Simulation summary

MgGePAs (R3m) | N12 | calculated E_gap: 0.00 eV
CoPSe (Pbca), N on Se's site | r2SCAN with HSE06 band edges (remark: further charges may be stable) | ZPL energy for electron capture by the 0 charge state: 0.89 eV | relaxation energy for electron capture in charge state 0: 0.23 eV | average phonon energy for electron capture in charge state 0: 34 meV | lower limit on the Huang–Rhys factor for electron capture by a center of charge 0: 6.8 | classical barrier for electron capture by multiphonon emission at a center of charge 0: 0.48 eV | photoluminescence peak energy for radiative recombination of a conduction-band electron with the defect in charge state 0: 0.66 eV
TaZnO3F (P-1), F vacancy, Δμ at the growth limit of lowest defect ΔHf | r2SCAN with HSE06 band edges (remark: further charges may be stable) | formation energy with the Fermi level at midgap: -0.11 eV
InNaRbI3 (P21/m) | r2SCAN+rVV10 | E_f: -1.17 eV per atom
ZrMn2F8 (I-4) | r2SCAN+U and HSE06 | high-frequency dielectric constant: 2.44 | vibrational part of the static dielectric constant: 9.91 | index of refraction: 1.56 | linear birefringence: 0.006 | sub-gap reflectivity R: 0.048 | electronic polarizability volume: 10.5 Å³ per formula unit
InNi4BaO7 (F-43m), ↑↑↓↓ spin order | optPBE-vdW | N(E) within ~0.4 eV of EF: 0.797 states/eV per atom | maximum local spin moment: 1.334 μB | ΔE with respect to the FM-start solution: 35.37 meV per Ni atom
yttrium oxytungstate (P212121) | r2SCAN+rVV10 | ρ: 6.56 g cm⁻³ | E_hull (compound itself excluded from the hull): 22 meV/atom | atomization energy per atom: 7.15 eV per atom; vs expt.: Y2WO6 (P21/m): density 6630 kg/m³, or 6.63 g/cm³
GaIn5Se3S3 (P3m1), +2.25% biaxial strain parallel to (0001), zero out-of-plane strain | PET-OMAD-S+D3(BJ) (machine-learned potential) | lowest optical phonon frequency at Γ (imaginary shown as negative): 17.98 cm⁻¹